Simulation summary

We ran DFT (r2SCAN) on La2Al3I12Br3 (space group R-3c) and found that its net magnetic moment is 0.00 μB/formula unit.

When PbMnCO4 (space group Pnma, no. 62) is calculated with DFT (r2SCAN), the net magnetic moment is 0.00 μB/formula unit.

We ran r2SCAN+D3(BJ) on copper trifluoride (space group C2/m, no. 12) (remark: other calculations of this phase find no net moment) and found that its net magnetic moment is 2.0 μB/formula unit.

We ran r2SCAN+U on calcium ferrate(IV) (space group P-1, no. 2) and found that its net magnetic moment is 0.00 μB/formula unit.

When FeCo5Ga4 (space group P4/mmm, no. 123) is calculated with DFT (r2SCAN), the net magnetic moment is 5.04 μB/formula unit.

When PdAuAl4 (space group P4/mmm, no. 123) is calculated with DFT-PBE, the net magnetic moment is 0.00 μB/formula unit.

We ran DFT (r2SCAN) on Li3Tc2O6 (space group C2/m, no. 12) and found that its net magnetic moment is 0.00 μB/formula unit.

We ran r2SCAN+rVV10 on Cu4(SO4)Te (space group P21/c) (remark: the magnetic order is undecided) and found that its net magnetic moment is 0.46 μB/formula unit.

We ran DFT (r2SCAN) on In3GaN4 (space group Cm, no. 8) and found that its net magnetic moment is 0.00 μB/formula unit.

We ran DFT-PBEsol on MnGe3S2Te2 (space group R-3m, no. 166) (remark: another spin order may be lower) and found that its net magnetic moment is 4.99 μB/formula unit.

We ran DFT (r2SCAN) on Ag3Ta5S12 (space group Cm, no. 8) and found that its net magnetic moment is 0.00 μB/formula unit.

When SrPb4Te5 (space group Immm) is calculated with r2SCAN+rVV10, the net magnetic moment is 0.00 μB/formula unit.

We ran B1WC on CoSiO3 (space group Pmma) (remark: another spin order may be lower) and found that its net magnetic moment is 3.0 μB/formula unit.

When Cr2OSeI2 (space group Pmm2, no. 25) is calculated with DFT-PBEsol (remark: another spin order may be lower), the net magnetic moment is 6.00 μB/formula unit.

When CsTcCl6 (space group R-3, no. 148) is calculated with r2SCAN+rVV10, the net magnetic moment is 2.0 μB/formula unit.

We ran hybrid DFT (HSE06) on K2PdTe (space group Cmcm) and found that its net magnetic moment is 0.00 μB/formula unit.

We ran DFT-PBEsol on VGaO3 (space group R-3, no. 148) (remark: other calculations of this phase find no net moment) and found that its net magnetic moment is 2.0 μB/formula unit.

When iron(III) oxyfluoride (space group Pmn21, no. 31) is calculated with DFT (r2SCAN), the net magnetic moment is 0.00 μB/formula unit.

We ran DFT (r2SCAN) on FeNi3 (space group P-6m2, no. 187) and found that its net magnetic moment is 4.97 μB/formula unit.

When Ag4MoTe4 (space group I-42m) is calculated with vdW-DF-C09 (remark: another spin order may be lower), the net magnetic moment is 1.99 μB/formula unit.

When Ca16SnGe15O48 (space group P-1) is calculated with r2SCANh, the net magnetic moment is 0.00 μB/formula unit.

We ran DFT (r2SCAN) on NaSr2Ir6Be2B4 (space group Fddd, no. 70) and found that its net magnetic moment is 0.00 μB/formula unit.

We ran r2SCAN+rVV10 on cubic BaPbO3 (space group Pm-3m) and found that its net magnetic moment is 0.00 μB/formula unit.

We ran DFT (r2SCAN) on LuCo(BO3)2 (space group R-3, no. 148) and found that its net magnetic moment is 0.00 μB/formula unit.